DFT results

At the PET-OMat-S (machine-learned potential) level, Ti$_2$CN [#166] shows a volume of the unit cell (hexagonal axes) of 118.9 Å³ and a number of atoms in the cell of 12. At the PET-OMat-S (machine-learned potential) level, Ca2PI [R-3m] shows a volume of the conventional unit cell (hexagonal axes) of 360.5 Å³ and a number of atoms in the cell of 12. At the PBEsol level, InCuPt$_2$ [#123] shows a unit cell volume (4 atoms) of 60.71 Å³. At the r2SCAN level, Au$_3$BaSi [#129] shows a cell volume V of 227.8 Å³ and a number of atoms in the cell of 10. According to PBEsol, Ag3Cu4 [R-3m] has a unit cell volume (hexagonal axes) of 290.0 Å³ and a number of atoms in the cell of 21. According to r2SCAN+rVV10, BiLaO$_2$S [#107] has a cell volume V of 184.5 Å³ and a number of formula units Z of 2. At the r2SCAN level, GaPt$_4$Sc$_2$Si [#38] shows a unit-cell volume of 258.7 Å³, a number of formula units Z of 2 and a volume per atom of 16.17 Å³. According to PBEsol, Al$_4$CS$_4$ [#36] has a unit cell volume (36 atoms) of 705.7 Å³. According to SG4, W$_3$RuO$_8$ [#71] has a unit cell volume of 262.3 Å³ and a number of atoms in the cell of 24. According to r2SCAN+rVV10, CoBiO$_3$ [#62] has a volume of the conventional unit cell of 215.8 Å³, a number of atoms in the cell of 20 and a volume per atom of 10.79 Å³. According to PBEsol, Al$_2$Sc$_3$N$_5$ [#139] has a volume of the conventional unit cell of 204.2 Å³, a number of atoms in the cell of 20 and a volume per atom of 10.21 Å³. At the PBE level, Ni shows a unit cell volume of 43.44 Å³ and a number of atoms in the cell of 4. At the PBEsol level, ZnAgCr$_4$Te$_8$ [#216] shows a volume of the unit cell (56 atoms) of 1425 Å³. At the PBEsol level, Ge$_3$O$_4$ [#55] shows a unit cell volume of 180.4 Å³ and a number of formula units Z of 2. According to HSE06, PbRhSc [#62] has a unit cell volume (Z = 4) of 241.6 Å³ and a volume per atom of 20.13 Å³. According to PBEsol, TiMnO4 [P21/c] has a volume of the unit cell of 116.6 Å³ and a number of formula units Z of 2. At the r2SCAN+rVV10 level, Zn$_4$Te$_3$Se [#215] shows a volume of the unit cell (8 atoms) of 213.6 Å³. According to MACE-MPA-0 (machine-learned potential), TiSi$_2$C$_3$ [#156] has a cell volume V of 137.2 Å³ and a number of atoms in the cell of 12. At the r2SCAN level, Ti$_5$HfSi$_4$ [#83] shows a volume of the unit cell of 156.0 Å³, a number of formula units Z of 1 and a volume per atom of 15.60 Å³. According to MACE-MPA-0 (machine-learned potential), V2CO [R-3m] has a unit cell volume (hexagonal axes, 12 atoms) of 129.3 Å³ and a volume per atom of 10.77 Å³. According to PET-OMat-S (machine-learned potential), Al$_5$ScZr$_{12}$N$_6$ [#189] has a volume of the conventional unit cell (Z = 1) of 404.1 Å³. According to BEEF-vdW, TaTiSi$_4$ [#22] has a unit-cell volume of 343.7 Å³ and a number of atoms in the cell of 24. According to PET-OMat-S (machine-learned potential), AlGaInAs$_3$ [#156] has a unit cell volume (12 atoms) of 307.2 Å³. According to r2SCAN, Rh$_6$MgAs$_4$ [#187] has a unit cell volume (11 atoms) of 173.4 Å³ and a volume per atom of 15.76 Å³. At the PBE level, Co$_2$FeB [#62] shows a volume of the conventional unit cell (Z = 4) of 152.3 Å³. At the r2SCAN level, YIrF$_6$ [#148] (remark: doubtful: it relaxed to a cell whose proportions differ from the given one's by over 8%) shows a unit cell volume (hexagonal axes, 24 atoms) of 352.9 Å³. At the r2SCAN level, CaSi2CN2 [P21] shows a unit-cell volume of 137.9 Å³ and a number of atoms in the cell of 12. At the SevenNet-l3i5 (machine-learned potential) level, wurtzite InP [P63mc] shows a cell volume of 105.8 Å³ and a number of formula units Z of 2. At the PBE level, Pb$_2$SiN$_4$ [#9] shows a volume of the unit cell of 390.9 Å³ and a number of atoms in the cell of 28. According to PBEsol, BaTaN2 [P4/nmm] has a cell volume V of 133.7 Å³, a number of formula units Z of 2 and a volume per atom of 16.71 Å³. According to SevenNet-l3i5 (machine-learned potential), Sn$_2$Ge$_4$Se$_3$Te$_3$ [#8] has a cell volume V (Z = 2) of 665.3 Å³ and a volume per atom of 27.72 Å³. At the PBE+U level, CaLa2VO6 [R-3] shows a unit cell volume (hexagonal axes) of 411.3 Å³ and a number of atoms in the cell of 30.